Calculated properties

SnMgSe<sub>2</sub> [P6<sub>3</sub>mc] by LDA => volume of the conventional unit cell 214.2 Å³, number of formula units Z 2
WSnSe<sub>4</sub> [P-6m2] by LDA => volume of the conventional unit cell 132.2 Å³, number of formula units Z 1
Na<sub>3</sub>CoCl<sub>6</sub> [P-1] by r2SCAN+U => volume of the conventional unit cell 482.8 Å³, number of formula units Z 2
TiNb2 [P63/mmc] by r2SCAN+rVV10 => volume of the conventional unit cell (12 atoms) 220.4 Å³
In<sub>4</sub>BAs<sub>3</sub>Sb<sub>2</sub> [Cm] by GGA-PBEsol => volume of the conventional unit cell (Z = 2) 539.7 Å³
Sc<sub>6</sub>NiAg<sub>2</sub> [Amm2] by r²SCAN => volume of the conventional unit cell (18 atoms) 379.1 Å³
YTaSn [P4/nmm] by r²SCAN => volume of the conventional unit cell (Z = 2) 142.7 Å³
In<sub>2</sub>AsSb [R-3m] by GGA-PBE => volume of the conventional unit cell (hexagonal axes) 316.7 Å³, number of formula units Z 3
Cu<sub>3</sub>I<sub>4</sub> [P-43m] by r2SCAN+D3 => volume of the conventional unit cell (Z = 1) 204.1 Å³, volume per atom 29.16 Å³
K<sub>3</sub>InF<sub>6</sub> [Pn-3] by r²SCAN => volume of the conventional unit cell 720.8 Å³, number of formula units Z 4
CdZnSeS [R3m] by r²SCAN => volume of the conventional unit cell (hexagonal axes) 287.5 Å³, number of formula units Z 3
HfCo6Ga5 [Cmmm] by r²SCAN => volume of the conventional unit cell 296.2 Å³, number of atoms in the cell 24